Computed values

crystal; symmetry; theory; remark; result
MoSn2S6; C2/m; r2SCAN+rVV10; another spin order may be lower; magnetic moment 1.57 μB per formula unit
Mn2SbTe; P-6m2; r2SCAN; the magnetic order is undecided; total magnetic moment 0.00 μB per formula unit
TiVO4; I-4m2; PBEsol; -; magnetic moment 0.96 μB/formula unit
IrTeCl; P-3; r2SCAN+D4; -; net moment per formula unit 0.00 μB
MoSn3S8; R-3m; r2SCAN+rVV10; another spin order may be lower; magnetic moment 2.00 μB per formula unit
AcCuO2; R-3m; r2SCAN; -; net magnetic moment 0.00 μB/formula unit
RaThN2; P6_3/mmc; r2SCAN; -; total magnetic moment 0.00 μB per formula unit
UIr; Cmcm; r2SCAN; the magnetic order is undecided; total spin moment 0.00 μB/formula unit
PrNi2B2C; I4/mmm; PBEsol; other calculations of this phase find no net moment; net magnetic moment per formula unit 2.09 μB
Tl3CrBr6; P2_1/c; r2SCAN+U+rVV10; -; magnetic moment 3.0 μB per formula unit
Li3ZnAlS4; C222_1; r2SCANh; -; net moment per formula unit 0.00 μB
CuSiO3·H2O dioptase; -; rVV10; in its own antiferromagnetic order; magnetic moment per formula unit 0.00 μB
PbGeTe2; R3m; r2SCAN+rVV10; -; magnetic moment 0.00 μB/formula unit
TaWSe4; P-6m2; r2SCAN+D4; the magnetic order is undecided; total spin moment per formula unit 0.71 μB
Hf2O; P-3m1; r2SCAN; -; magnetic moment 0.00 μB/formula unit
Ba2CrNpO6; Fm-3m; r2SCAN+U; -; magnetic moment per formula unit 1.0 μB